| crystal | symmetry | theory | remark | result |
|---|---|---|---|---|
| SrY3V4O16 | P-4m2 | r2SCAN meta-GGA | - | magnetic moment 1.00 μB/formula unit |
| CaMn₂Ni₃ | P6/mmm, No. 191 | r2SCAN meta-GGA | - | total magnetization per formula unit 8.96 μB |
| Mn3Pt4In | I4/mmm | r2SCAN meta-GGA | not the ground state | net magnetic moment 13.21 μB per formula unit |
| RaAg₂Au₄ | P1̄, No. 2 | r2SCAN meta-GGA | - | total spin moment 0.00 μB per formula unit |
| Ce₄N₂Se₃ | C2/c, No. 15 | r2SCAN meta-GGA | - | magnetic moment per formula unit 4.00 μB |
| Na₄Cu₂TiSnO₈ | P1̄, No. 2 | r2SCAN+U | the magnetic order is undecided | net moment per formula unit 2.00 μB |
| GaTaO₃ | R3̄, No. 148 | r2SCAN+rVV10 | - | total magnetic moment per formula unit 0.00 μB |
| Co2IrGa2 | P2/m | DFT-LDA | the magnetic order is undecided | magnetic moment per formula unit 0.00 μB |
| B1 thulium antimonide | - | r2SCAN+rVV10 | 4f moments left out | net magnetic moment 0.00 μB/formula unit |
| Sn₂IrO₆ | P4₂/mnm, No. 136 | r2SCAN+rVV10 | the magnetic order is undecided | net magnetic moment 0.00 μB/formula unit |
| AlB2-type ScZn₂ | - | r2SCAN meta-GGA | - | total magnetization per formula unit 0.00 μB |
| FeVP₂O₈F₂ | P1̄, No. 2 | WC | other calculations of this phase find no net moment | net moment 5.00 μB/formula unit |
| cubic perovskite CaVO₃ | - | DFT (PBEsol) | doubtful | magnetic moment per formula unit 0.24 μB |
| Cs₃TaTe₄ | I4̄3m, No. 217 | r2SCAN+rVV10 | - | net moment 0.00 μB/formula unit |
| Li2ScO2F | Pmmn | r2SCAN meta-GGA | - | total spin moment per formula unit 0.00 μB |
| YPd | Cmcm, No. 63 | r2SCAN meta-GGA | - | magnetic moment 0.00 μB per formula unit |
| lithium manganese(III) oxide | C2/c, No. 15 | r2SCAN meta-GGA | - | magnetic moment 0.00 μB/formula unit |
| GaNbO₃ | C2/m, No. 12 | r2SCAN meta-GGA | - | net moment 0.00 μB/formula unit |
| KTlHgF6 | P-6 | r2SCAN meta-GGA | - | net magnetic moment 0.00 μB/formula unit |
| MnPdGe2 | P2/m | r2SCAN meta-GGA | - | magnetic moment 0.00 μB per formula unit |
| TaTiFe | Imma, No. 74 | r2SCAN+rVV10 | another spin order may be lower | magnetic moment per formula unit 1.04 μB |
| Fe₇InAl₄ | P3̄m1, No. 164 | r2SCAN meta-GGA | another spin order may be lower | total spin moment per formula unit 17.20 μB |
| Ca₂ZnGa | Pmc2₁, No. 26 | r2SCAN meta-GGA | - | total magnetic moment per formula unit 0.00 μB |
| Tl₂Ag₂TiS₄ | P4₂/mcm, No. 132 | r2SCAN+rVV10 | - | net magnetic moment 0.00 μB per formula unit |